Calculated properties

rutile TiO2 was studied in GFN1-xTB (tight binding), where its conventional cell volume (6 atoms) equals 55.57 Å³ and its volume per atom equals 9.262 Å³. Within HSE06, Li2SrSn (P63mc) is found to have a conventional cell volume of 219.2 Å³, a number of formula units Z of 2 and a volume per atom of 27.40 Å³. Within r²SCAN, CaMg2Al2Se6 (P1) is found to have a conventional cell volume of 309.3 Å³ and a number of formula units Z of 1. Ta2Si (P4/nmm) was studied in PET-OMat-S (machine-learned potential), where its conventional cell volume (Z = 2) equals 100.3 Å³. Within r2SCAN+U, LiMgNiF6 (Cmm2) is found to have a conventional cell volume of 379.8 Å³ and a number of formula units Z of 4. Within PBEsol, Cu2CdSnSe4 (Aem2) is found to have a conventional cell volume of 776.0 Å³ and a number of atoms in the cell of 32. Y2Au2In (P4/mbm) was studied in PBEsol, where its conventional cell volume (Z = 2) equals 226.9 Å³. MgCu3In2 (P-3m1) was studied in r²SCAN, where its conventional cell volume equals 96.41 Å³ and its number of formula units Z equals 1.